Calculations on Ga3 Ir4 Ti1 Y2 [P-4m2] with DFT (r2SCAN) yield a plasma frequency of 3.12 eV, a rms Fermi velocity of 3.69 ×10⁵ m/s, a resistivity times mean free path of 19.3 ×10⁻¹⁶ Ω m², a lowest plasma frequency of 2.25 eV, a highest plasma frequency of 3.48 eV and a resistivity times mean free path along best axis of 15.6 ×10⁻¹⁶ Ω m².
Calculations on Ba2Y3S6 [C2/m] with r2SCAN+rVV10 yield a plasma frequency of 2.56 eV, a rms Fermi velocity of 5.25 ×10⁵ m/s, a resistivity times mean free path of 40.1 ×10⁻¹⁶ Ω m², a lowest plasma frequency of 2.35 eV, a highest plasma frequency of 2.80 eV and a resistivity times mean free path along best axis of 34.2 ×10⁻¹⁶ Ω m².
Calculations on B6 Ir11 Zn6 [Pmmm] with DFT (r2SCAN) yield a plasma frequency of 3.00 eV, a rms Fermi velocity of 4.82 ×10⁵ m/s, a resistivity times mean free path of 28.8 ×10⁻¹⁶ Ω m², a lowest plasma frequency of 2.52 eV, a highest plasma frequency of 3.78 eV and a resistivity times mean free path along best axis of 19.8 ×10⁻¹⁶ Ω m².
Calculations on Co1 Mn1 Ni1 Zn1 [F-43m] with DFT (r2SCAN) yield a plasma frequency of 5.03 eV, a rms Fermi velocity of 4.47 ×10⁵ m/s, a resistivity times mean free path of 9.94 ×10⁻¹⁶ Ω m² and a spin polarisation of current of 60 %.
Calculations on Al1 Hf5 Ru6 [Immm] with DFT (r2SCAN) yield a plasma frequency of 3.85 eV, a rms Fermi velocity of 7.10 ×10⁵ m/s, a resistivity times mean free path of 24.0 ×10⁻¹⁶ Ω m², a lowest plasma frequency of 3.63 eV, a highest plasma frequency of 4.19 eV and a resistivity times mean free path along best axis of 20.5 ×10⁻¹⁶ Ω m².
Calculations on Cu11 Ga1 La1 [C2/m] with DFT (r2SCAN) yield a plasma frequency of 4.31 eV, a rms Fermi velocity of 5.48 ×10⁵ m/s, a resistivity times mean free path of 15.5 ×10⁻¹⁶ Ω m², a lowest plasma frequency of 3.56 eV, a highest plasma frequency of 4.66 eV and a resistivity times mean free path along best axis of 13.5 ×10⁻¹⁶ Ω m².
With r2SCAN+rVV10, we obtain for Br1 Se1 Sr1 [Cmce] a plasma frequency of 3.79 eV, a rms Fermi velocity of 10.3 ×10⁵ m/s, a resistivity times mean free path of 42.6 ×10⁻¹⁶ Ω m², a lowest plasma frequency of 0.04 eV, a highest plasma frequency of 6.36 eV and a resistivity times mean free path along best axis of 17.2 ×10⁻¹⁶ Ω m².
With DFT (r2SCAN), we obtain for Al3 La6 Zn1 [P21/m] a plasma frequency of 1.59 eV, a rms Fermi velocity of 1.88 ×10⁵ m/s, a resistivity times mean free path of 39.8 ×10⁻¹⁶ Ω m², a lowest plasma frequency of 1.41 eV, a highest plasma frequency of 1.70 eV and a resistivity times mean free path along best axis of 36.4 ×10⁻¹⁶ Ω m².
With DFT (r2SCAN), we obtain for Ag2 La4 N1 [P21/m] a plasma frequency of 2.05 eV, a rms Fermi velocity of 2.60 ×10⁵ m/s, a resistivity times mean free path of 33.1 ×10⁻¹⁶ Ω m², a lowest plasma frequency of 1.35 eV, a highest plasma frequency of 2.52 eV and a resistivity times mean free path along best axis of 22.6 ×10⁻¹⁶ Ω m².
Calculations on Al2 Ti1 V3 [P4/nmm] with DFT (r2SCAN) yield a plasma frequency of 2.58 eV, a rms Fermi velocity of 2.77 ×10⁵ m/s, a resistivity times mean free path of 22.5 ×10⁻¹⁶ Ω m², a lowest plasma frequency of 0.51 eV, a highest plasma frequency of 3.14 eV and a resistivity times mean free path along best axis of 15.3 ×10⁻¹⁶ Ω m².
With DFT (r2SCAN), we obtain for MnPt6Al [P4/mmm] a plasma frequency of 5.46 eV, a rms Fermi velocity of 4.61 ×10⁵ m/s, a resistivity times mean free path of 8.33 ×10⁻¹⁶ Ω m², a lowest plasma frequency of 5.29 eV, a highest plasma frequency of 5.55 eV and a resistivity times mean free path along best axis of 8.19 ×10⁻¹⁶ Ω m².
With DFT (r2SCAN), we obtain for Cs4AgAuF [P21/m] a plasma frequency of 1.62 eV, a rms Fermi velocity of 2.68 ×10⁵ m/s, a resistivity times mean free path of 52.7 ×10⁻¹⁶ Ω m², a lowest plasma frequency of 1.43 eV, a highest plasma frequency of 1.84 eV and a resistivity times mean free path along best axis of 40.2 ×10⁻¹⁶ Ω m².